{"formula": "MnPtSi", "sg": "F-43m", "xc": "r2SCAN", "G [GPa]": 33, "elastic modulus [GPa]": 91}
{"formula": "MoNiRu", "sg": "Cmcm", "xc": "r2SCAN", "G [GPa]": 112, "elastic modulus [GPa]": 296, "Poisson's coefficient ν": 0.32, "calculated density [g/cm³]": 10.8, "B [GPa]": 280, "universal anisotropy factor A_U": 0.14}
{"formula": "Ag9InAl2", "sg": "P4/mmm", "xc": "r2SCAN", "G [GPa]": 24.6, "elastic modulus [GPa]": 68.3, "Poisson's coefficient ν": 0.39, "calculated density [g/cm³]": 9.17, "B [GPa]": 103, "universal anisotropy factor A_U": 5.4}
{"formula": "LaPt3AuB", "sg": "P6/mmm", "xc": "r2SCAN", "G [GPa]": 54.7, "elastic modulus [GPa]": 148, "Poisson's coefficient ν": 0.36, "calculated density [g/cm³]": 15, "B [GPa]": 170, "universal anisotropy factor A_U": 1.1}